Q: What does LDA give for PbGe [R-3m]?
A: The unit cell volume (hexagonal axes, 12 atoms) is 311.8 Å³ and the volume per atom is 25.99 Å³.

Task: estimate the r²SCAN+rVV10 result for PtCr2O8 [C2/m].
Answer: unit cell volume (Z = 2) 275.9 Å³ and volume per atom 12.54 Å³

Task: estimate the PET-OMat-S (machine-learned potential) result for PbSi2C3 [P3m1].
Answer: unit cell volume (6 atoms) 77.96 Å³ and volume per atom 12.99 Å³

Q: What does r²SCAN+rVV10 give for zirconium ditelluride [P-3m1]?
A: The unit cell volume is 93.07 Å³ and the number of formula units Z is 1.

Q: What does HSEsol give for Y4Te3 [R-3m]?
A: The unit cell volume (hexagonal axes, Z = 3) is 619.7 Å³.

Task: estimate the GGA-PBEsol result for Ca6AlPbO2 [Fm-3m].
Answer: unit cell volume 879.1 Å³ and number of atoms in the cell 40

Q: What does r²SCAN give for La2Ca3Sb3O14 [C2/m]?
A: The unit cell volume is 602.8 Å³ and the number of atoms in the cell is 44.

Q: What does HSE06 give for HgCdTl4Se4 [P2/m]?
A: The unit cell volume is 332.5 Å³ and the number of formula units Z is 1.

Q: What does PET-OMAD-S+D3(BJ) (machine-learned potential) give for Al4Se3S [P3m1]?
A: The unit cell volume is 180.9 Å³ and the number of formula units Z is 1.

Task: estimate the LDA result for BiGaS4 [Cmmm].
Answer: unit cell volume 269.6 Å³, number of formula units Z 2 and volume per atom 22.46 Å³

Task: estimate the PET-OMat-S+D3(BJ) (machine-learned potential) result for MoWS4 [P-6m2].
Answer: unit cell volume 105.3 Å³ and number of formula units Z 1

Task: estimate the GGA-PBE result for Ti4NbN5 [Immm].
Answer: unit cell volume 197.0 Å³, number of formula units Z 2 and volume per atom 9.849 Å³

Task: estimate the HSE06 result for Al2GaIn2P3Sb2 [Cm].
Answer: unit cell volume 512.3 Å³ and number of formula units Z 2

Q: What does r²SCAN give for Ga2Pd3NiLa2 [P3m1]?
A: The unit cell volume is 160.6 Å³, the number of atoms in the cell is 8 and the volume per atom is 20.07 Å³.

Task: estimate the WC result for Mg2CaS3 [C2/m].
Answer: unit cell volume (Z = 4) 463.0 Å³

Q: What does GGA-PBEsol give for ZnSn2PbTe4 [P2/m]?
A: The unit cell volume is 236.2 Å³, the number of formula units Z is 1 and the volume per atom is 29.52 Å³.

Q: What does GGA-PBEsol give for PbV2O6 [Pnma]?
A: The unit cell volume (36 atoms) is 448.9 Å³.

Q: What does RPBE give for sodalite-type WAl6Ca4O16 [I-43m]?
A: The unit cell volume (54 atoms) is 869.4 Å³ and the volume per atom is 16.10 Å³.

Q: What does GGA-PBEsol give for InZrSc [Cmcm]?
A: The unit cell volume (12 atoms) is 261.1 Å³.

Task: estimate the r²SCAN0 result for orthorhombic FeLuO3.
Answer: unit cell volume 216.0 Å³ and number of atoms in the cell 20

Q: What does GGA-PBE give for LuGa2AlSe6 [R3]?
A: The unit cell volume (hexagonal axes) is 703.9 Å³ and the number of formula units Z is 3.

Q: What does r²SCAN give for Re4V3Si [Pmmm]?
A: The unit cell volume is 109.0 Å³ and the number of formula units Z is 1.

Task: estimate the PET-OMat-S (machine-learned potential) result for Li2Cs2BrCl3 [P-4m2].
Answer: unit cell volume 247.7 Å³ and number of formula units Z 1

Task: estimate the r²SCAN result for Ga3InAs4 [Pmm2].
Answer: unit cell volume 192.8 Å³ and number of formula units Z 1